DFT results

Ca (111)/CoSi2 (111), coincidence cell 2 by r²SCAN+rVV10 => work of separation W_sep 3.14 J m-2, d_min (film–substrate) 2.94 Å, Φ(film) − Φ(substrate) -1.96 eV
Pnma LaLuO3(100) on Pm-3m Ca3PN(110) by r²SCAN+rVV10 => work of separation W_sep 1.01 J m-2, d_min (film–substrate) 2.25 Å, interfacial dipole 0.83 eV
P42/mbc PdSe(100) on R-3m GaGeTe(0001) by r²SCAN+rVV10 => work of separation W_sep 0.42 J m-2, d_min (film–substrate) 2.75 Å, interfacial dipole 0.95 eV
Au (110)/trigonal La2O3 (01-11), coincidence cell 4 by r²SCAN+rVV10 (remark: this method failed a lab check: work of separation) => work of separation W_sep 0.944 J m-2